Simulation summary

AlTa<sub>2</sub>ZrC<sub>2</sub> (P6<sub>3</sub>/mmc) / r²SCAN / shear modulus: 149 GPa / Young's modulus: 360 GPa / Poisson ratio: 0.21 / density: 10 g/cm³ / hydrostatic bulk modulus: 209 GPa / universal anisotropy index: 0.07